DFT results

compound & space group & method & result \\
\hline
PrRe4Si2 & Cmmm & r²SCAN & volume of the unit cell (14 atoms) 240.8 Å³; volume per atom 17.20 Å³ \\
Sc$_{3}$AsS$_{2}$ & P$\bar{3}$m1 & r²SCAN & volume of the conventional unit cell 111.7 Å³; number of formula units Z 1; volume per atom 18.62 Å³ \\
chalcopyrite CuInSe$_{2}$ & - & PBEsol & volume of the conventional unit cell 384.0 Å³; number of formula units Z 4 \\
Mg$_{4}$IrPtSn$_{2}$ & P$\bar{6}$m2 & r²SCAN & cell volume V (8 atoms) 154.7 Å³ \\